Computed values

r2SCAN + spin-orbit coupling gives electrons in Ga1 Te3 Y1 in Ama2 (remark: The undoped crystal's own electrons and holes change the coefficient by 10 μV/K or more up to 10¹⁸ per cm³ at 600 K and up to 10¹⁹ at 900 K, and the second set's often at heavier doping and lower temperature too. Those values hang on the gap, and on giving electrons and holes the same relaxation time. r2SCAN usually makes a gap too narrow. HSE06 gives these bands a gap of 0.84 eV) a largest ratio of power factor to scattering time at 300 K with a thermopower of at least 100 μV/K in magnitude of 2.7 ×10¹⁰ W/(m K² s) and a largest ratio of power factor to scattering time at 600 K with a thermopower of at least 100 μV/K in magnitude of 16 ×10¹⁰ W/(m K² s).
r2SCAN+rVV10 with HSE06 band edges predicts that V(Nb) in Ag3 Nb1 S2 Se2 in Cmm2 (growth conditions giving the lowest defect formation energy) has an E_form at the VBM (q = +1) of 2.21 eV, an E_form at the VBM (q = 0) of 2.47 eV, an E_form at the VBM (q = -1) of 3.46 eV, an E_form at the VBM (q = -4) of 9.24 eV and an E_form at the VBM (q = -5) of 12.09 eV.
r2SCAN+rVV10 predicts that RbHC4O4Cl6 in C2/c has a CB effective mass mn* within the layers of 2.5 mₑ, an electron density-of-states effective mass of 2.9 mₑ, a conduction-band effective DOS at 300 K of 1.3e+20 cm^-3, an energy of the next conduction band above the lowest one of 0.03 eV, a hole mass of 4.0 mₑ and a hole effective mass parallel to the layers of 3.6 mₑ.
r2SCAN meta-GGA predicts that Cr1 Hf1 S6 Sc2 in R3 has an average electron effective mass of 3.20 mₑ.
HSEsol predicts that Pd1 Pt1 Si1 in F-43m has a D(E) averaged from about 0.2 eV below to about 0.2 eV above EF of 0.370 states/eV per atom and an average vF of 7.551 10⁵ m/s.
r2SCAN+rVV10 gives Ag1 Al1 Br4 in P-42c an electron mass m* in the basal (ab) plane of 0.36 mₑ and an electron effective mass along c of 0.33 mₑ.
r2SCAN meta-GGA predicts that La1 N3 W1 in Pmc2_1 has an electron density-of-states effective mass of 0.40 mₑ, a conduction-band effective DOS at 300 K of 6.4e+18 cm^-3, an energy of the next conduction band above the lowest one of 1.10 eV, a hole mass of 0.91 mₑ, a DOS effective mass m*_DOS (holes) of 0.94 mₑ and a valence-band effective DOS at 300 K of 2.3e+19 cm^-3.
r2SCAN meta-GGA gives O12 Re1 Tm6 in R-3 a compression modulus of 168 GPa.
r2SCAN+U+rVV10 gives Ag1 Cl6 Mn1 Rb1 in C2 a total magnetic moment per atom of 0.0 μB per atom.
r2SCAN meta-GGA predicts that Ba1 O5 Pd1 Sm2 in P4/mbm has a strongest infrared line wavenumber of 591 cm⁻¹, an intensity of the strongest IR band of 1455 km/mol, a sum of IR intensities of 7084 km/mol and a max. polar LO freq. of 696 cm⁻¹.
r2SCAN + spin-orbit coupling predicts that electrons in Al1 O4 V1 in P6_3mc has a maximum S²σ/τ at 300 K of 14 ×10¹⁰ W/(m K² s), a maximum S²σ/τ at 600 K of 19 ×10¹⁰ W/(m K² s) and a maximum S²σ/τ at 900 K of 19 ×10¹⁰ W/(m K² s).
r2SCAN+rVV10 with HSE06 band edges predicts that Ti(i) in Br9 Rb1 Ti2 in P2/c (remark: further charges may be stable) has a number of unpaired electrons in the +3 charge state of 1, a number of unpaired electrons in the +2 charge state of 2, a number of unpaired electrons in the +1 charge state of 3 and a number of unpaired electrons in the 0 charge state of 4.
r2SCAN+U gives Cr2 O17 Ti7 in P-1 an E_hull of 23 meV atom⁻¹ and a mass density of 4.38 g/cm³.
r2SCAN+U+rVV10 predicts that Hf1 Mn2 O6 Sn1 in R3 has a compression modulus of 164 GPa.
r2SCAN meta-GGA predicts that an Au1 Ge1 La2(1 1 0) slab in Fm-3m (7.9 Å slab) has a specific surface energy of 0.8 J/m2.
r2SCAN+U gives Au3 Co4 O12 Y1 in Im-3 a ⟨V_Bader⟩(Y) of 11.2 Å³, a ⟨V_Bader⟩(Co) of 7.2 Å³, a ⟨V_Bader⟩(Au) of 14.3 Å³ and a ⟨V_Bader⟩(O) of 9.4 Å³.